TeSe2 [R-3m], [1-100] axis strained uniaxially by +1% by HSE06+D3 => computed E_g (direct) 0.599 eV, energy relative to the unstrained structure 0.744 meV/atom, uniaxial stress σ (positive in tension) 0.741 GPa
Rb4HfSe4 [I-42m], (001) in-plane biaxial strain of +2.25%, no out-of-plane cell relaxation by vdW-DF => computed E_g (direct) 1.656 eV
C12H8CuIN4 [P-1] by r2SCAN+rVV10 shifted to the HSE06 gap => refractive index n (λ → ∞) 1.90, ion-clamped dielectric constant 3.60, real refractive index (589 nm) 2.00, long-wavelength birefringence 0.346, birefringence (λ = 589 nm) 0.360, photon energy at which the direct absorption coefficient reaches 1 μm⁻¹ 2.44 eV
PtSnSe3 [C2/m] by HSE06 hybrid DFT => computed E_g (direct) 1.602 eV
Cu2NiHfO6 [R3], start: HSE06 by spin-polarised G₀W₀@HSE06 (with r2SCAN+U's spin-orbit coupling added) => QP band gap E_g (G0W0/HSE06, with SOC) 2.12 eV, HSE06+G0W0+SOC energy of the lowest empty d level relative to the conduction band minimum 0.00 eV
Ba2HoInSe5 [Cmc21] by r2SCAN+rVV10 and r2SCAN => electron–LO-phonon coupling constant α_e 1.14, binding energy of the electron polaron 25 meV, electron-polaron mass m_pol 0.30 m0, Fröhlich electron-phonon coupling parameter for holes 2.09, binding energy of the hole polaron 46 meV, polaron effective mass m_p* (holes) 1.3 m0
ZnGeP2 [P-4m2], (001) plane strained biaxially by +3% by r2SCAN meta-GGA => energy relative to the unstrained structure 14.93 meV/atom, average in-plane normal stress (+ tensile, − compressive) 3.880 GPa
Mg3BN3 [P63/m] by r2SCAN meta-GGA => average phonon frequency of the Mg atoms 321 cm⁻¹, average phonon frequency of the B atoms 768 cm⁻¹, average phonon frequency of the N atoms 564 cm⁻¹
Be4MgSe4Te [Imm2] by PET-OMat-S (machine-learned potential) => E_f -0.75 eV/atom
Ba2HfO4 [I4/mmm], (110) plane strained biaxially by +0.5% by GGA-PBEsol (remark: without LO-TO splitting) => ω_max(Γ) 545 cm⁻¹
SrSbAs [Pm], antimony-121 Mössbauer spectra by r2SCAN+rVV10 => site-averaged isomer shift δ_IS (rel. to InSb) -0.85 mm/s
Ca6VO8 [Fm-3m] by HSE06 hybrid DFT => computed direct band gap 3.03 eV